Task: estimate the DFT (r2SCAN) result for Ge1 O2 Zn1 (space group Pca21).
Answer: computed smallest direct gap 2.88 eV

Q: What does r2SCANh give for LuAu2ScSe2S2 (space group Pmc21)?
A: The computed smallest direct gap is 2.45 eV, the computed Eg^SOC is 2.34 eV, the theoretical density is 7.52 g/cc and the energy relative to the most stable decomposition products is 79 meV/atom.

Task: estimate the hybrid DFT (HSE06) result for Ba1 Gd2 O5 Zn1 (space group Pnma).
Answer: computed smallest direct gap 4.57 eV

Task: estimate the r2SCAN+U result for F2 Mg1 Mn1 O8 P2 V1 (space group P1).
Answer: computed smallest direct gap 0.75 eV